With DFT (r2SCAN), we obtain for monoclinic Bi2BaO4 (C2/m) an electronic permittivity by r2SCAN of 3.71.
With DFT (r2SCAN), we obtain for orthorhombic Hg2MgSe3 (Cmc2_1) an electronic permittivity by r2SCAN of 7.67.
Calculations on La2(HPO3)3 (Pnma) with DFT (r2SCAN) yield an electronic permittivity by r2SCAN of 3.06.
With DFT (r2SCAN), we obtain for antiperovskite lithium oxybromide (Pm-3m) an electronic permittivity by r2SCAN of 3.35.
Calculations on trigonal WMg2BaN4 (P3_121) with DFT (r2SCAN) yield an electronic permittivity by r2SCAN of 5.06.
Calculations on ZnBe2S3 (Fdd2) with DFT (r2SCAN) yield an electronic permittivity by r2SCAN of 5.14.
With DFT (r2SCAN), we obtain for tetragonal Ga2AgAsSe2 (I-4m2) an electronic permittivity by r2SCAN of 9.35.
With DFT (r2SCAN), we obtain for tetragonal GaKTe2 (I4/mcm) an electronic permittivity by r2SCAN of 6.88.
Calculations on orthorhombic As2SO6 (P2_12_12) with DFT (r2SCAN) yield an electronic permittivity by r2SCAN of 3.28.
Calculations on monoclinic TaAgCs2Te4 (C2) with DFT (r2SCAN) yield an electronic permittivity by r2SCAN of 5.24.